Bi1 Cu1 F2 S1 (Cmcm) / r²SCAN / electron Fröhlich parameter α<sub>e</sub> 2.46 / electron polaron binding energy 72 meV / electron polaron mass 0.74 mₑ / hole polaron coupling constant (Froehlich alpha) 3.45 / hole-polaron binding energy E<sub>b</sub> 98 meV / polaronic hole mass 2.2 mₑ
RhF<sub>3</sub> (rhodium trifluoride) (Fd-3m) / r²SCAN / electron Fröhlich parameter α<sub>e</sub> 1.36 / electron polaron binding energy 95 meV / electron polaron mass 4.1 mₑ / hole polaron coupling constant (Froehlich alpha) 1.81 / hole-polaron binding energy E<sub>b</sub> 126 meV / average ħω_LO 68 meV
P2 Pt1 Si3 (P1) / r²SCAN / electron Fröhlich parameter α<sub>e</sub> 0.064 / electron polaron binding energy 2.6 meV / electron polaron mass 0.25 mₑ / hole polaron coupling constant (Froehlich alpha) 0.071 / hole-polaron binding energy E<sub>b</sub> 2.9 meV / polaronic hole mass 0.33 mₑ
B1 silver chloride / r²SCAN / electron Fröhlich parameter α<sub>e</sub> 1.72 / electron polaron binding energy 39 meV / electron polaron mass 0.39 mₑ / hole polaron coupling constant (Froehlich alpha) 3.26 / hole-polaron binding energy E<sub>b</sub> 76 meV / polaronic hole mass 1.8 mₑ